Computed values

Bi3AsS3 (P21/m, monoclinic), mobile holes (h⁺) by HSE06 + spin-orbit coupling -> thermopower at 600 K for a doping level of 1e+18 cm⁻³ 38 uV/K, thermopower at 600 K for a doping level of 1e+19 cm⁻³ 124 uV/K, thermopower at 600 K for a doping level of 1e+20 cm⁻³ 154 uV/K, thermopower at 600 K for a doping level of 1e+21 cm⁻³ 66 uV/K
zinc silicate-III, electron transport by HSE06 + spin-orbit coupling -> thermopower at 600 K for a doping level of 1e+18 cm⁻³ -461 uV/K, thermopower at 600 K for a doping level of 1e+19 cm⁻³ -267 uV/K, thermopower at 600 K for a doping level of 1e+20 cm⁻³ -102 uV/K
AsPO5 (C2/c, monoclinic), electron transport by HSE06 + spin-orbit coupling -> thermopower at 600 K for a doping level of 1e+18 cm⁻³ -552 uV/K, thermopower at 600 K for a doping level of 1e+19 cm⁻³ -355 uV/K, thermopower at 600 K for a doping level of 1e+20 cm⁻³ -172 uV/K, thermopower at 600 K for a doping level of 1e+21 cm⁻³ -57 uV/K
In3AsTeSe2 (Cm), holes by r2SCAN + spin-orbit coupling (remark: The undoped crystal's own electrons and holes change the coefficient by 10 μV/K or more up to 10¹⁹ per cm³ at 900 K, and the second set's often at heavier doping and lower temperature too. Those values hang on the gap, and on giving electrons and holes the same relaxation time. r2SCAN usually makes a gap too narrow. HSE06 gives these bands a gap of 1.10 eV) -> thermopower at 600 K for a doping level of 1e+18 cm⁻³ 631 uV/K, thermopower at 600 K for a doping level of 1e+19 cm⁻³ 438 uV/K, thermopower at 600 K for a doping level of 1e+20 cm⁻³ 242 uV/K, thermopower at 600 K for a doping level of 1e+21 cm⁻³ 60 uV/K
Sn7GeO16 (Immm, orthorhombic), mobile holes (h⁺) by HSE06 + spin-orbit coupling -> thermopower at 600 K for a doping level of 1e+18 cm⁻³ 638 uV/K, thermopower at 600 K for a doping level of 1e+19 cm⁻³ 440 uV/K, thermopower at 600 K for a doping level of 1e+20 cm⁻³ 247 uV/K, thermopower at 600 K for a doping level of 1e+21 cm⁻³ 82 uV/K
YBi(PO4)2 (I-4m2, tetragonal), mobile holes (h⁺) by HSE06 + spin-orbit coupling -> thermopower at 600 K for a doping level of 1e+18 cm⁻³ 676 uV/K, thermopower at 600 K for a doping level of 1e+19 cm⁻³ 478 uV/K, thermopower at 600 K for a doping level of 1e+20 cm⁻³ 282 uV/K, thermopower at 600 K for a doping level of 1e+21 cm⁻³ 102 uV/K
SrCd2Sb2 (P-3m1, trigonal), mobile holes (h⁺) by HSE06 + spin-orbit coupling -> thermopower at 600 K for a doping level of 1e+18 cm⁻³ 315 uV/K, thermopower at 600 K for a doping level of 1e+19 cm⁻³ 282 uV/K, thermopower at 600 K for a doping level of 1e+20 cm⁻³ 127 uV/K
palladium(II) selenide (P42/m, tetragonal), electron transport by HSE06 + spin-orbit coupling -> thermopower at 600 K for a doping level of 1e+18 cm⁻³ -160 uV/K, thermopower at 600 K for a doping level of 1e+19 cm⁻³ -226 uV/K, thermopower at 600 K for a doping level of 1e+20 cm⁻³ -97 uV/K